crystal	space group	system	method	remark	result	lab value
brezinaite (Cr$_{3}$S$_{4}$)	-	-	r²SCAN	-	C11 127 GPa; C12 30.7 GPa; C13 43.2 GPa; C22 171 GPa; C23 48.7 GPa; C33 143 GPa	-
RaRhCuH6	Pmmn	-	r²SCAN	-	net magnetization 0.00 μB/atom	-
SrYMg$_{2}$Ni$_{8}$	R3m	-	r²SCAN	-	average Sr Bader charge 1.12 e; average Y Bader charge 1.54 e; average Mg Bader charge 1.53 e; average Ni Bader charge -0.71 e	-
NaPaF6	Fm-3m	-	r2SCAN shifted to the HSE06 gap	-	n$_{∞}$ 1.37; optical dielectric constant 1.89; index of refraction at 589 nm 1.38; Abbe's number 67; direct absorption edge (α = 1 μm⁻¹) 7.57 eV; theoretical absorption threshold measured from the band-gap energy 0.60 eV	-
witherite (barium carbonate)	Pnma	Cl-on-O substitution, Wyckoff site 4c, atomic coordinates 0.09, 0.25, 0.6	r2SCAN with HSE06 band edges	-	ZPL position for electron capture by a center of charge +1 3.34 eV; classical NMP barrier (e⁻ capture, initial charge state +1) 0.04 eV	-
amorphous Si3N4	-	P on Si's site, mean over sites, Fermi level at the valence band's top, against black P and Si	r²SCAN	the same calculation in HSE06 failed its lab check in oxides; a learned potential made the glass	defect formation energy E$_{f}$ in the +1 charge state 1.19 eV; defect formation energy E$_{f}$ in the 0 charge state 3.21 eV; defect formation energy E$_{f}$ in the -1 charge state 5.33 eV	-
RbKSnO3	C2/c	-	r²SCAN	-	electron effective mass in a direction tilted 2 degrees from the perpendicular to the ab plane 0.39 m_e; electron mass parallel to the b-axis 0.46 m_e; electron effective mass in a direction tilted 2 degrees from the a axis 0.49 m_e	-
Cs$_{2}$SiAs$_{2}$	Ibam	hole-type charge carriers	HSE06 with spin–orbit coupling	-	Seebeck coefficient (1e+18 cm⁻³ doping, 300 K) 476 uV/K; Seebeck coefficient (1e+19 cm⁻³ doping, 300 K) 281 uV/K; Seebeck coefficient (1e+20 cm⁻³ doping, 300 K) 115 uV/K; Seebeck coefficient (1e+21 cm⁻³ doping, 300 K) 41 uV/K	-
orthorhombic caesium perchlorate	-	-	r2SCAN shifted to the HSE06 gap	-	n$_{∞}$ 1.54; optical dielectric constant 2.38; index of refraction at 589 nm 1.55; long-wavelength birefringence 0.007; Δn(589 nm) 0.007; Abbe's number 76	refractive index = 1.479 (at 589 nm)
ordered SnS$_{0.5}$Se$_{1.5}$	Pm	-	r2SCAN+D3(BJ)	-	average Sn-site bond length (6 nearest neighbors) 2.676 angstrom	-
FrNa2F3	I4/mmm	-	r2SCAN shifted to the HSE06 gap	-	n$_{∞}$ 1.48; optical dielectric constant 2.18; index of refraction at 589 nm 1.49; long-wavelength birefringence 0.012; Δn(589 nm) 0.013; Abbe's number 77	-
HgMnGa$_{4}$Se$_{8}$	C2	-	r2SCAN+rVV10 shifted to the HSE06 gap	-	theoretical absorption threshold measured from the band-gap energy 0.05 eV; direct absorption edge (α = 10 μm⁻¹) 3.08 eV; direct optical absorption coefficient α at λ = 589 nm 0.00 per μm; ideal solar cell efficiency for a 0.5 μm thick absorber with direct absorption only 17.6 %	-